Simulation summary

Formula; Symmetry; Theory; Result
Cr3 In1 N1; No. 221; GGA-PBEsol; "unit-cell volume 58.03 Å³; number of atoms in the cell 5"
Fe1 La3 Sb1; No. 99; r²SCAN; "cell volume V 144.0 Å³; number of atoms in the cell 5; volume per atom 28.81 Å³"
Ge1 Ta3; No. 86; DFT-LDA; "volume of the unit cell 530.6 Å³; number of atoms in the cell 32; volume per atom 16.58 Å³"
O6 Sn5; No. 2; r²SCAN; "cell volume 791.1 Å³; number of atoms in the cell 44"
Ge3 Lu4 O14 Si1; No. 166; r²SCAN; "volume of the conventional unit cell (hexagonal axes) 692.8 Å³; number of formula units Z 3"
Mn3 Pd7; No. 12; r²SCAN; unit cell volume (Z = 2) 297.2 Å³
bismuth selenobromide; No. 11; r2SCAN+D3(BJ)-ATM; unit cell volume (Z = 2) 194.0 Å³
Mn1 Ni5 Pt6; No. 10; MACE-MPA-0 (machine-learned potential); "unit-cell volume (Z = 1) 163.4 Å³; volume per atom 13.62 Å³"
cubic germanium telluride; No. 225; r²SCAN; "cell volume V 213.0 Å³; number of formula units Z 4"
C4 Si1 Sn3; No. 156; PET-OMat-S (machine-learned potential); cell volume V (8 atoms) 120.1 Å³
Ni1 V1; No. 10; vdW-DF3-opt1; cell volume (6 atoms) 68.89 Å³
Ag3Sn4; C2/m; SevenNet-l3i5 (machine-learned potential); "volume of the conventional unit cell 338.4 Å³; number of formula units Z 2"
alpha-cristobalite silica; -; GGA-PBE; "volume of the unit cell 183.3 Å³; number of formula units Z 4; volume per atom 15.28 Å³"
HfV2Se6; C2/m; rev-vdW-DF2; "unit cell volume 386.9 Å³; number of atoms in the cell 18; volume per atom 21.49 Å³"
Ag1 Ba1 S2 Sc1 Se1; No. 63; rMS-RPBEl; "unit-cell volume (24 atoms) 591.0 Å³; volume per atom 24.63 Å³"
Al2 C1 N1 Zr4; No. 164; GGA-PBEsol; "conventional cell volume (8 atoms) 132.4 Å³; volume per atom 16.55 Å³"